{"compound": "Ba₈Mn₈O₂₁", "space_group": "#5", "system": "(113̄) surface plane", "method": "DFT (r2SCAN)", "remark": "may be polar", "surface energy [J/m2]": 1.1}
{"compound": "Cs₂CuBrCl₆", "space_group": "#139", "system": "(100) surface plane, film thickness 7.5 Å", "method": "DFT (PBEsol)", "surface energy [J/m2]": 0.1}